DFT results

r2SCAN with HSE06's shift predicts that amorphous Ge22As11Si7Se60 (remark: a learned potential made the glass) has a refractive index at 1550 nm of 2.583.

r2SCAN+rVV10 predicts that In$_2$Pa$_2$Se$_5$ (indium protactinium selenide) [Cmce, orthorhombic] has a nearest neighbours (Pa–Se) of 2.87 Å and a nearest neighbours (In–Se) of 3.18 Å.

DFT-PBEsol predicts that CuCrO$_4$ (copper(II) chromate) [Cmcm, orthorhombic] (-0.8% strain applied along the [100] axis) has a spin polarisation near the Fermi level of -49.09 %, a largest spin moment on one atom of 0.575 μB, an energy relative to the unstrained cell of 0.353 meV/atom and a uniaxial stress, positive in tension of -1.204 GPa.

DFT-HSE06 gives AsNdOZn [P4/nmm, tetragonal] a undoped carriers of each sign (900 K) of 3.8e+15 per cm³.

DFT-r2SCAN predicts that Sr5Au5Zn2 [C2/m] has a resistivity times mean free path along worst axis of 26.3 ×10⁻¹⁶ Ω m².

DFT-r2SCAN gives NiPSb [P2$_1$/c, monoclinic] a volume of 17.3 Å³ per atom.

DFT-r2SCAN predicts that the Y-Rh-Cu compound Y$_4$Rh$_2$Cu [R$\bar{3}$m, rhombohedral] has an interband ε2 (3 eV) of 9.4 and an interband ε2 (5 eV) of 9.0.

r2SCAN+rVV10 predicts that BaGaAlS$_4$ (barium gallium aluminum sulfide) [P4/nbm, tetragonal] (T/K = 300) has a cubic forces at classical thermal displacements percent of harmonic of 17, a four phonon percent of heat carrying phonons scattering of 7 and a tunnelling percent of conductivity of 3.

DFT-r2SCAN gives MgCu6Zn5 [Cmmm] a unscreened plasma energy of free electrons of 8.31 eV, a least unscreened plasma energy over polarisations of 7.93 eV, a lowest plasmon of 2.44 eV, a width of clear window above plasmon of 0.00 eV, a plasmonic quality −ε1/ε2 at 633 nm of 7.2 and a sunlight absorbed by an opaque piece of 18 %.

DFT-HSE06 gives CsUO$_2$(NO$_3$)$_3$ (cesium uranyl nitrate) [R$\bar{3}$c, rhombohedral] a theoretical band gap of 4.95 eV.

DFT (LDA) predicts that the (10$\bar{1}$1) face of V-Cu compound VCu$_2$ [P6/mmm, hexagonal] (thickness t = 10.0 Å) has a work function of 4.85 eV.

PET-MAD-S 1.6 (machine-learned potential) gives MgSc2Sn2 [P4/mbm] a bulk modulus of 67 GPa.

r2SCAN+rVV10 gives In$_3$SeTe$_2$ [I4/mmm, tetragonal] a plasma frequency of 6.13 eV, a rms Fermi velocity of 9.60 ×10⁵ m/s, a resistivity times mean free path of 12.9 ×10⁻¹⁶ Ω m², a lowest plasma frequency of 5.92 eV, a highest plasma frequency of 6.23 eV and a resistivity times mean free path along best axis of 12.6 ×10⁻¹⁶ Ω m².

DFT (LDA) predicts that TiFeCoIn [F-43m] has a density of states within about 0.2 eV of the Fermi level of 0.296 states/eV per atom and a mean Fermi velocity of 2.269 10⁵ m/s.

r2SCAN+rVV10 predicts that trigonal PdTe$_2$ (0001) on top of tetragonal SnF$_4$ (001) has a shortest distance across of 2.87 Å and an interface dipole of -2.14 eV.

DFT-r2SCAN predicts that substitutional K on the Ba site in BaTaSe$_3$ (barium tantalum selenide) [P6$_3$/mmc, hexagonal] (1 of 6 replaced) has a density of states within about 0.4 eV of the Fermi level of 0.207 states/eV per atom.

r2SCAN+U+rVV10 predicts that CuH$_{12}$I$_4$N$_4$ [C2/m, monoclinic] has a mean spins with what they induce (Cu) of 1 μB.

DFT-r2SCAN gives the Ca-Pd-Ag compound CaPd$_2$Ag$_4$ [I4/mmm, tetragonal] a formation energy of -0.24 eV per atom.

DFT-r2SCAN gives the La-Ru-Rh compound La$_6$RuRh [R$\bar{3}$, rhombohedral] a width of hyperbolic range of 0.00 eV and a mean interband ε2 from 800 to 2500 nm of 38.

DFT-r2SCAN gives the Mg-Ag-In compound Mg$_2$AgIn$_2$ [Amm2, orthorhombic] a unscreened plasma energy of free electrons of 7.92 eV, a least unscreened plasma energy over polarisations of 7.34 eV, a lowest plasmon of 10.68 eV, a plasmonic quality −ε1/ε2 at 633 nm of 1.0, a sunlight absorbed by an opaque piece of 17 % and a daylight through a 10 nm film of 15 %.

DFT-r2SCAN predicts that a neutral S vacancy in La$_3$CuSnS$_7$ (lanthanum copper tin sulfide) [P6$_3$, hexagonal] (6c site (0.09, 0.57, 0.26), under S-rich conditions) has a formation energy of 1.65 eV.

DFT-r2SCAN gives half-Heusler BiRhTi a formation energy of -0.60 eV per atom.

DFT-r2SCAN gives GeO$_5$SbY [Pbca, orthorhombic] a field gradient Vzz (Sb) of -34.0 ×10²¹ V/m², a field gradient's asymmetry (Sb) of 0.04, a quadrupole coupling size (Sb) of 447 MHz and a highest NQR line (Sb) of 134 MHz.

r2SCAN+U gives HgO$_{14}$P$_4$V$_2$ [P$\bar{1}$, triclinic] an electrons per atom (filled shells, O 2p) of 5.0 and a band centre from the valence band top (filled shells, O 2p) of -4.85 eV.